First-principles data

Compound & Space group & System & Method & Remark & Result \\
\hline
amorphous Zr–La–O (20.8 at.% Zr, 15.1 at.% La and 64.2 at.% O) & - & - & r2SCAN with HSE06's shift & a learned potential made the glass & theoretical Tauc gap 5.193 eV; refractive index at 633 nm 2.120 \\
NbSbP2O10 & P4mm & +1.6% biaxial strain in the (001) plane, other dimensions held & hybrid DFT (HSE06) & - & theoretical smallest direct gap 2.872 eV \\
RhAuBi$_{4}$ & C2/c & - & r2SCAN+rVV10 & - & resistivity times mean free path along worst axis 30.2 ×10⁻¹⁶ Ω m² \\
NbWO$_{4}$ & Cmmm & - & DFT (PBEsol) & - & elastic Debye temperature 573.6 K \\